DFT results

revTPSS gives HfRu8Si7 [Pm-3m, #221] a volume of the unit cell of 205.4 Å³, a number of atoms in the cell of 16 and a volume per atom of 12.84 Å³.

PET-OMAD-S (machine-learned potential) gives HgS2Se2Zn3 [P3m1, #156] a volume of the unit cell (8 atoms) of 177.9 Å³ and a volume per atom of 22.24 Å³.

DFT (PBEsol) gives Cu12Ga3Ir [P4/mmm, #123] a volume of the unit cell (Z = 1) of 194.3 Å³.

DFT (PBEsol) predicts that BiFeO3 [R3m] (remark: doubtful) has a volume of the unit cell (hexagonal axes, 15 atoms) of 176.7 Å³.

DFT (PBE) predicts that LuO6Sc2Y [P4/mmm, #123] has a volume of the unit cell of 127.5 Å³ and a number of formula units Z of 1.

DFT (PBEsol) predicts that TaV5 [P-3m1] has a volume of the unit cell (Z = 1) of 82.70 Å³.

rev-vdW-DF2 gives nitrogen dioxide [P21, #4] a volume of the unit cell (12 atoms) of 155.8 Å³.

DFT (PBE) predicts that Al2LaPd5 [I4/mmm, #139] has a volume of the unit cell of 270.1 Å³ and a number of formula units Z of 2.

PET-MAD-S 1.6+D3(BJ) (machine-learned potential) predicts that S2Se4Zr3 [P-3m1, #164] has a volume of the unit cell of 220.2 Å³ and a number of atoms in the cell of 9.

r2SCAN meta-GGA gives MnFe2Pt [I4/mmm] (remark: not the ground state) a volume of the unit cell (Z = 2) of 108.4 Å³.

r2SCAN meta-GGA gives NbPt6Ti2 [Immm, #71] a volume of the unit cell of 277.9 Å³, a number of formula units Z of 2 and a volume per atom of 15.44 Å³.

r2SCAN+rVV10 gives CdAs2O6 [P-31m] a volume of the unit cell of 98.55 Å³, a number of atoms in the cell of 9 and a volume per atom of 10.95 Å³.

HISS predicts that CuHf2In [P4/mmm, #123] has a volume of the unit cell (4 atoms) of 76.66 Å³ and a volume per atom of 19.17 Å³.

r2SCAN meta-GGA gives CoSSe [Pmn21, #31] a volume of the unit cell (Z = 2) of 95.09 Å³.

r2SCAN meta-GGA predicts that WO2 [Fm-3m] has a volume of the unit cell (12 atoms) of 119.0 Å³.

r2SCAN meta-GGA predicts that GdPd2Si2 [I4/mmm, #139] has a volume of the unit cell (Z = 2) of 171.7 Å³.